Computed values

We ran GGA-PBEsol on Fe<sub>5</sub>MnPt<sub>6</sub> (space group Immm) (remark: not the ground state) and found that its volume of the conventional unit cell is 324.4 Å³ and its number of atoms in the cell is 24.

When Co<sub>2</sub>Fe<sub>3</sub>Pt (space group Cmmm) is calculated with PET-OMat-S (machine-learned potential), the volume of the conventional unit cell is 149.3 Å³ and the number of formula units Z is 2.

When Mg<sub>2</sub>O<sub>6</sub>SiSn (space group R3) is calculated with GGA-PBEsol, the volume of the conventional unit cell (hexagonal axes, 30 atoms) is 300.1 Å³.

We ran GGA-PBEsol on Cr3Ga (space group Pm-3n) and found that its volume of the conventional unit cell is 93.21 Å³, its number of atoms in the cell is 8 and its volume per atom is 11.65 Å³.

When CoZr<sub>2</sub> (space group I4/mcm) is calculated with GGA-PBE, the volume of the conventional unit cell (12 atoms) is 221.4 Å³.

When lead fluorosilicate (PbSiF<sub>6</sub>) (space group R-3) is calculated with r²SCAN, the volume of the conventional unit cell (hexagonal axes, Z = 3) is 287.3 Å³.

When Ca<sub>2</sub>FeO<sub>3</sub> (space group Immm) is calculated with PET-OMat-S (machine-learned potential), the volume of the conventional unit cell is 159.3 Å³ and the number of formula units Z is 2.

We ran DFT-LDA on HfZrN2 (space group P-6m2) and found that its volume of the conventional unit cell (4 atoms) is 45.41 Å³.